zinc-blende gallium monoarsenide [No. 216], tellurium-for-arsenic substitution; HSE06 hybrid DFT (remark: shallow levels aren't counted); charge state with the lowest formation energy at every EF in the gap: 1 e